Calculated properties

Q: What does r2SCAN meta-GGA give for Ti2Pd9Al (space group P4/mmm)?
A: The energy above hull is 1 meV/atom, the cohesive energy is 4.82 eV/atom, the states at Fermi level is 0.34 per eV per atom, the unenhanced Sommerfeld coefficient is 9.5 mJ/(mol K²) and the density is 10.19 g/cm³.

Q: What does r2SCAN meta-GGA give for Pt12In3Ga (space group P4/mmm, #123)?
A: The energy above hull is 8 meV/atom, the cohesive energy is 5.32 eV/atom, the states at Fermi level is 0.76 per eV per atom, the unenhanced Sommerfeld coefficient is 28.8 mJ/(mol K²), the density is 18.02 g/cm³ and the formation energy with spin-orbit coupling is -0.406 eV/atom.